Cs3Na6SbAs2O12 (space group I222), +3% shear strain between [010] and [001] by PBEsol => E(ε) − E(0) 0.845 meV atom⁻¹, shear stress τ 0.522 GPa
HfZr2Rh3 (space group Immm), -1.5% biaxial strain in the (001) plane, other dimensions held by SevenNet-0 (machine-learned potential) => E(ε) − E(0) 9.664 meV atom⁻¹, mean biaxial stress (tension positive) -5.777 GPa
Mg₂PbSiSb₄ (space group I4̄), (001) in-plane biaxial strain of -1.6% by PET-MAD-S 1.6+D3(BJ) (machine-learned potential) => E(ε) − E(0) 2.619 meV atom⁻¹, mean biaxial stress (tension positive) -0.812 GPa
Cu3Au-type Pt₃Sn, +2% axial strain in the [111] direction by PET-OMAD-S (machine-learned potential) => E(ε) − E(0) 3.741 meV atom⁻¹, uniaxial normal stress (compression negative) 3.658 GPa
Ga₂SbS₄ (space group I4/m), +2.4% biaxial strain in (001), no Poisson relaxation by mBEEF => E(ε) − E(0) 4.407 meV atom⁻¹, mean biaxial stress (tension positive) -0.185 GPa
4H-SnS2 (space group P63mc), +2% biaxial strain in the (0001) plane by r2SCAN+rVV10 => E(ε) − E(0) 8.969 meV atom⁻¹, mean biaxial stress (tension positive) 3.034 GPa
SiGe₃ (space group P3m1), (0001) in-plane biaxial strain of +1.5% by GFN1-xTB (tight binding) => E(ε) − E(0) 4.854 meV atom⁻¹, mean biaxial stress (tension positive) 2.137 GPa
Ag₅SbS₄ (space group C2/m), +2% [100] uniaxial strain, lateral dimensions fixed by r2SCAN => E(ε) − E(0) 2.705 meV atom⁻¹, uniaxial normal stress (compression negative) 2.176 GPa
χ-WCo₃, -3% [0001] uniaxial strain, lateral dimensions fixed by PET-OMat-S (machine-learned potential) => E(ε) − E(0) 17.07 meV atom⁻¹, uniaxial normal stress (compression negative) -16.52 GPa
HgZn₃STe₃ (space group P3m1), (101̄0) in-plane biaxial strain of +2.4% by MACE-MPA-0 (machine-learned potential) => E(ε) − E(0) 7.305 meV atom⁻¹, mean biaxial stress (tension positive) 1.659 GPa
Hg3Zn5S5Se3 (space group P3m1), +0.5% biaxial strain in the (0001) plane by Stillinger-Weber (force field) => E(ε) − E(0) 0.414 meV atom⁻¹, mean biaxial stress (tension positive) 0.578 GPa
Cd₃ZnS₃Te (space group P3m1), (0001) in-plane biaxial strain of -1.5% by r2SCAN+D4 => E(ε) − E(0) 3.363 meV atom⁻¹, mean biaxial stress (tension positive) -1.400 GPa